Calculated properties

Within r2SCAN+D3(BJ), Cu₂VTeS₃ (space group Cm, no. 8) is found to have a density of 4.381 g/cm³, a mean distance to the nearest neighbour of 2.242 Å, a lattice constant a of 7.534 Å, a lattice constant b of 7.849 Å, a lattice constant c of 5.166 Å and a β of the conventional cell of 94.39 °.
CdSnN₂ (space group I4₁/amd, no. 141) was studied in r²SCAN, where its density equals 8.281 g/cm³, its mean distance to the nearest neighbour equals 2.191 Å, its lattice constant a equals 4.635 Å, its lattice constant c equals 9.677 Å and its mean distance from the Sn site to its 6 nearest neighbours equals 2.270 Å.
a-La₂₃.₁Si₈.₃Al₄.₂Zr₂.₃O₆₂.₁ was studied in r2SCAN+rVV10 (remark: a learned potential made the glass), where its density equals 5.320 g/cm³, its Young's modulus equals 84.769 GPa, its mean coordination of the cations equals 6.048, its mean bond length equals 2.300 Å and its formation energy equals -3.563 eV/atom.
Within r²SCAN, iron-nickel-hafnium metallic glass (63 at.% Fe, 23 at.% Ni and 14 at.% Hf) (remark: a learned potential made the glass) is found to have a density of 9.45 g/cm³.